{"formula": "IrRhAlO₆", "sg": "P-31c", "xc": "r2SCAN", "local magnetic moment on Rh [μ_B]": 0.40, "local magnetic moment on Ir [μ_B]": 0.72, "local magnetic moment on O [μ_B]": 0.22}